DFT results

## HoHBr2 in P63/mmc, no. 194
rev-vdW-DF2 results
remark: 4f levels left out
calculated isolated monolayer bandgap: 4.00 eV

## Ga2Al3Ge3Te4 in Pmn21, no. 31
r2SCAN+rVV10 results
calculated isolated monolayer bandgap: 0.00 eV